DFT results

cubic MgPb₃S₄ (Pm3̄m); PW91 (remark: doubtful: it includes the strain energy of another functional's geometry); alloy formation enthalpy from the Fm3̄m parent compounds PbS and MgS: 114.9 meV atom⁻¹